Computed values

We ran r²SCAN on trigonal Al9Ba6Zn (P3m1) and found that its unit cell volume (Z = 1) is 469.1 Å³.
When tetragonal HoLiO2 (I41/amd) is calculated with r²SCAN, the unit cell volume is 200.3 Å³, the number of formula units Z is 4 and the volume per atom is 12.52 Å³.